Calculated properties

tetragonal MnHfTiO6 [P4_2nm] by r2SCAN+U and HSE06 -> maximum longitudinal piezoelectric modulus e 0.22 C m⁻², max. longitudinal piezo coefficient d 0.5 pC/N, highest piezoelectric d constant for shear deformation 0.8 pC/N, magnitude of dh 0.4 pC/N, maximum longitudinal piezoelectric voltage coefficient 1.4 mV m/N, maximum thickness-mode electromechanical coupling coefficient k_t² 0.0 %
tetragonal CaAgInF6 [P4_2nm] by r2SCAN -> maximum longitudinal piezoelectric modulus e 0.02 C m⁻², max. longitudinal piezo coefficient d 0.8 pC/N, highest piezoelectric d constant for shear deformation 1.2 pC/N, magnitude of dh 0.4 pC/N, maximum longitudinal piezoelectric voltage coefficient 15.6 mV m/N, maximum thickness-mode electromechanical coupling coefficient k_t² 0.0 %
tetragonal MnTiSnO6 [P4_2nm] by r2SCAN+U and HSE06 -> maximum longitudinal piezoelectric modulus e 0.17 C m⁻², max. longitudinal piezo coefficient d 0.6 pC/N, highest piezoelectric d constant for shear deformation 1.3 pC/N, magnitude of dh 0.4 pC/N, maximum longitudinal piezoelectric voltage coefficient 2.7 mV m/N, maximum thickness-mode electromechanical coupling coefficient k_t² 0.0 %
rhombohedral HfP2S6 [R3] by r2SCAN+rVV10 and r2SCAN -> maximum longitudinal piezoelectric modulus e 0.06 C m⁻², max. longitudinal piezo coefficient d 1.5 pC/N, highest piezoelectric d constant for shear deformation 2.9 pC/N, magnitude of dh 0.0 pC/N, maximum longitudinal piezoelectric voltage coefficient 17.0 mV m/N, maximum thickness-mode electromechanical coupling coefficient k_t² 0.1 %
orthorhombic Y4O4Se3 [Amm2] by r2SCAN -> maximum longitudinal piezoelectric modulus e 1.00 C m⁻², magnitude of dh 0.3 pC/N, maximum longitudinal piezoelectric voltage coefficient 179 mV m/N, maximum thickness-mode electromechanical coupling coefficient k_t² 3.0 %, maximum TSM electromechanical coupling k² 36.6 %, largest effective e31 of a substrate-clamped film 2.72 C m⁻²
YBiCu2O2Se2 [P4mm] by r2SCAN -> maximum longitudinal piezoelectric modulus e 0.57 C m⁻², max. longitudinal piezo coefficient d 11.0 pC/N, highest piezoelectric d constant for shear deformation 28.6 pC/N, magnitude of dh 0.4 pC/N, maximum longitudinal piezoelectric voltage coefficient 32.7 mV m/N, maximum thickness-mode electromechanical coupling coefficient k_t² 0.7 %
tetragonal La3Si6N11 [P4bm] by r2SCAN -> maximum longitudinal piezoelectric modulus e 1.69 C m⁻², max. longitudinal piezo coefficient d 6.4 pC/N, highest piezoelectric d constant for shear deformation 5.9 pC/N, magnitude of dh 5.6 pC/N, maximum longitudinal piezoelectric voltage coefficient 52.2 mV m/N, maximum thickness-mode electromechanical coupling coefficient k_t² 8.5 %
monoclinic As2O3 [P2_1] by r2SCAN+rVV10 and r2SCAN -> maximum longitudinal piezoelectric modulus e 0.43 C m⁻², max. longitudinal piezo coefficient d 9.2 pC/N, highest piezoelectric d constant for shear deformation 11.5 pC/N, magnitude of dh 4.6 pC/N, maximum longitudinal piezoelectric voltage coefficient 125 mV m/N, maximum thickness-mode electromechanical coupling coefficient k_t² 4.7 %